Calculated properties

[PET-MAD-S 1.6 (machine-learned potential)] K2PbWF12 [Cmmm]: unit cell volume (32 atoms) = 576.7 Å³
[LDA] orthorhombic Br2 Ca1 Cl1 Cs1 [No. 63]: unit cell volume (Z = 4) = 628.6 Å³
[PET-OMat-S (machine-learned potential)] orthorhombic Ge1 Pt2 Si1 [No. 31]: unit cell volume = 128.5 Å³, number of formula units Z = 2
[EAM (force field)] cubic Ti [No. 225]: unit cell volume (4 atoms) = 71.72 Å³
[PET-OMAD-S (machine-learned potential)] Ti6C2N [P42/mnm]: unit cell volume = 225.7 Å³, number of atoms in the cell = 18
[r2SCAN] CaMgO2 [R-3m]: unit cell volume (hexagonal axes) = 137.8 Å³, number of atoms in the cell = 12
[r2SCAN] MnNi3 [R-3m]: unit cell volume (hexagonal axes, 36 atoms) = 402.5 Å³
[r2SCAN] tetragonal praseodymium nickel silicide PrNi₉Si₂ [No. 141]: unit cell volume (48 atoms) = 586.1 Å³